CaRh2Cu4 (space group I4/mmm, no. 139) by r2SCAN+SOC => magneto-crystalline anisotropy energy density K_MCA -4.81 MJ/m³, magnetocrystalline anisotropy (MCA) -1.5 meV per magnetic atom, μ₀M_spin 0.14 T
Eu (space group Im-3m, no. 229) by BLYP (remark: in its own antiferromagnetic order) => magnetization M 0.00 μB/atom
Ni3Co3Te2O16 (space group Cm) by r2SCAN+U => spin contribution to the total magnetic moment with SOC 1.00 μB per formula unit
CuMgPt2O6 (space group Cmmm, no. 65) by r²SCAN => bulk modulus B 206 GPa
Ag2HgSI2 (space group Cmc21, no. 36) by r2SCAN+rVV10 => ratio of bulk to shear moduli (K/G) 5.41, v_l 2.43 km/s, shear wave velocity 0.93 km/s, average sound velocity 1.06 km/s, Debye temperature 101 K, κ_ph,min 0.24 W/mK
Ta2NbVN4 (space group P-6m2), (11-20) surface, 7.2 Å film by r²SCAN (remark: doubtful: differences from other cells or methods may come from unequal k-meshes, smearings or other settings) => maximum local spin moment 1.211 μ_B
Mg3Sn2O7 (space group Cmc21, no. 36) by r2SCANh => magnetization M 0.00 μB/atom
BaAgTaS4 (space group P21/m, no. 11) by r2SCAN+rVV10 => elastic shear modulus 13.6 GPa, E 35.5 GPa, transverse contraction ratio 0.31, calculated density 5.14 g cm⁻³, bulk modulus (K) 26.3 GPa, A_U 2.5
Pb3Zn2S5 (space group C2/m, no. 12) by PBEsol => lattice parameter a 15.26 Å, unit-cell parameter b 4.085 Å, c 10.03 Å, calculated density 6.250 g cm⁻³, mean nearest-neighbour (NN) spacing 2.442 Å, β angle of the conventional unit cell 129.1 deg
Ni19Ge12 (space group C2, no. 5), T = 300 K by r²SCAN (remark: metallic, and in good metals electrons carry most of the heat; the lattice part leaves out scattering by electrons, so may be too high) => lattice thermal conductivity κ_L of an individual 100 nm crystallite along the a axis 1.4 W/mK, lattice thermal conductivity κ_L of an individual 100 nm crystallite along the b axis 1.3 W/mK, grain-interior phonon thermal conductivity parallel to c at 100 nm grain size 1.1 W/mK
ZrMn2BC (space group Cmcm, no. 63) by r²SCAN => plasma frequency ω_p 2.43 eV, √⟨v_F²⟩ 2.41 ×10⁵ m/s, interconnect figure of merit ρλ 21.6 ×10⁻¹⁶ Ω m², ω_p,min 1.44 eV, ħω_p (max) 2.91 eV, resistivity–mean free path product along the best axis 16.3 ×10⁻¹⁶ Ω m²
Rb2Cs2OBr2 (space group I4/mmm) by PBEsol => E_f -1.48 eV atom⁻¹
Hf5MoC6 (space group C2/m) by r²SCAN => volume 12.0 Å3/atom
ZrSb2O6F2 (space group P-3m1) by TPSS (remark: doubtful: it includes the strain energy of another functional's geometry) => E_f -1.90 eV atom⁻¹
InGa7Sb8 (space group F-43m, no. 216) by r2SCAN+rVV10 => E_f -0.20 eV atom⁻¹
BaNiSe3 (space group P63/mmc, no. 194) by PET-OMAD-S (machine-learned potential) => elastic stiffness constant C11 69.38 GPa, elastic stiffness constant C12 43.84 GPa, elastic stiffness constant C13 25.10 GPa, elastic stiffness constant C33 56.86 GPa, elastic stiffness constant C44 -3.26 GPa
CaGa2P2 (space group P63/mmc, no. 194), substitutional C on the P site by r2SCAN with HSE06 band edges => acceptor level (0/-1) above E_v 0.01 eV, acceptor level (0/-1) below E_c 0.75 eV
HoMn2 (space group P63/mmc), (11-22) surface by r²SCAN => surface energy γ 1.47 J/m²
La2AuAg3 (space group Pmm2, no. 25), pressure: 4 GPa by BLYP => computed VBM–CBM gap 0.00 eV
YMoB4 (space group Pbam) by r²SCAN => E_hull 0.0 meV/atom, atomisation energy per atom 6.43 eV atom⁻¹, calculated density 5.96 g cm⁻³
Y2Zr3Ir2 (space group C2/m, no. 12) by r²SCAN => CIE L* 77, CIE a* 1, CIE 1976 b* coordinate 5, chroma C* 5
SbSiTe3 (space group R-3, no. 148) by r²SCAN => high-frequency dielectric constant ε_∞ (r2SCAN) 19.38
(11-20)-oriented Sr3CaMnO6 surface (space group R-3c, no. 167), top layer 2 Sr, then 2 O, from the bulk band edges by r2SCAN+U => conduction band minimum below the vacuum level 0.90 eV
Y2PtCu (space group P4/mmm, no. 123) by r2SCAN+D3(BJ)-ATM => E_f -0.79 eV atom⁻¹
Mg2PdAu2 (space group C2/m, no. 12) by r²SCAN => average interband ε₂ between 800 and 2500 nm 46
GaAl4N2P3 (space group I-4m2), +0.8% biaxial strain in the (001) plane by PBEsol => lowest optical phonon frequency at Γ (imaginary shown as negative) 88.63 cm-1
(0001)-oriented EuCd2Sb2 surface (space group P-3m1, no. 164), t_film = 22.3 Å by PET-OMat-S (machine-learned potential) => surface energy γ 0.31 J/m²
Ba2TiPtO6 (space group Fm-3m, no. 225) by r²SCAN => E_f -2.60 eV atom⁻¹
Co2FeNb3Te6 (space group P31m), (10-10) surface by r2SCAN+rVV10 => surface energy γ 1.22 J/m²
PbGa2S4 (space group Fddd, no. 70) by r²SCAN => average Bader volume of Pb 24.7 Å3, average Bader volume of Ga 12.4 Å3, average Bader volume of S 28.3 Å3
SnGe4Se2Te3 (space group R3m), (11-20) surface, 4.1 Å film by MS-PBEl => computed VBM–CBM gap 0.81 eV
ScPS2 (space group C2/c, no. 15) by PBEsol => volume 19.0 Å3/atom